At the r2SCAN level, Sc2SrO2 (space group I4/mmm) shows a cell volume V of 812.8 Å³ and a number of atoms in the cell of 40.
According to PBEsol, ordered InAs0.5P0.5 (space group Cm) has a cell volume (8 atoms) of 214.2 Å³.
At the PET-MAD-S 1.6 (machine-learned potential) level, Nb2TaN3 (space group Amm2) shows a unit cell volume (12 atoms) of 130.5 Å³.
At the LDA level, magnesium zirconium trioxide (space group P4mm) shows a unit cell volume (Z = 1) of 66.64 Å³.
According to rev-vdW-DF2, PbMgBaAs2 (space group R-3m) has a unit-cell volume (hexagonal axes, Z = 6) of 884.1 Å³.
According to r²SCAN+U, Cr5Na3O8 (space group P2/m) has a volume of the unit cell of 164.3 Å³ and a number of atoms in the cell of 16.
At the r²SCAN+rVV10 level, UCs2Se3 (space group C2/m) shows a volume of the conventional unit cell of 867.1 Å³ and a number of formula units Z of 4.
According to PET-OMat-S (machine-learned potential), Tl2Ru (space group I41/amd) has a volume of the unit cell of 300.5 Å³, a number of atoms in the cell of 12 and a volume per atom of 25.05 Å³.